Computed values

* orthorhombic CdBeSeTe (Pmm2): PBEsol unit cell volume (Z = 1) 98.95 Å³
* tetragonal Fr<sub>2</sub>PtH<sub>2</sub> (I4/mmm): r²SCAN unit-cell volume 277.4 Å³, number of atoms in the cell 10
* hexagonal CaIr<sub>5</sub> (P6/mmm): PET-OMat-S (machine-learned potential) cell volume 105.8 Å³, number of formula units Z 1, volume per atom 17.64 Å³
* monoclinic Al<sub>2</sub>In<sub>2</sub>NPAs<sub>2</sub> (C2): PBEsol volume of the conventional unit cell (32 atoms) 669.9 Å³, volume per atom 20.94 Å³
* orthorhombic SrRuO<sub>3</sub> (SRO) (Imma): CHGNet 0.3.0 (machine-learned potential) unit cell volume 251.1 Å³, number of atoms in the cell 20
* rhombohedral ScGaN<sub>2</sub> (R3m): HSE06+D3 volume of the unit cell (hexagonal axes) 137.3 Å³, number of atoms in the cell 12
* hexagonal Ca<sub>3</sub>Ag<sub>3</sub>BiP<sub>2</sub> (P-6): MS2 unit cell volume 196.7 Å³, number of atoms in the cell 9, volume per atom 21.86 Å³
* rhombohedral NaCrSe<sub>2</sub> (R-3m): PBE volume of the unit cell (hexagonal axes) 253.1 Å³, number of formula units Z 3
* antiperovskite Mn<sub>3</sub>InN (Pm-3m): LDA conventional cell volume (5 atoms) 54.64 Å³
* triclinic C<sub>30</sub>H<sub>12</sub>O<sub>4</sub> (P-1): rVV10 unit cell volume 873.7 Å³, number of formula units Z 2
* monoclinic Ba(O<sub>2</sub>)<sub>3</sub> (C2/c): r²SCAN conventional cell volume 455.6 Å³, number of atoms in the cell 28
* monoclinic Ho<sub>5</sub>In<sub>3</sub> (C2/m): r²SCAN unit cell volume 909.4 Å³, number of formula units Z 4